We ran HSEsol on the CuPt-ordered Ga2PAs(11-20) surface (thickness t = 7.8 Å) and found that its surface ionization energy is 5.61 eV. When CeHf3O8 in No. 2 is calculated with DFT (r2SCAN), the mean phonon frequency ⟨ω⟩ for Ce atoms is 177 1/cm, the mean phonon frequency ⟨ω⟩ for Hf atoms is 156 1/cm and the mean phonon frequency ⟨ω⟩ for O atoms is 433 1/cm.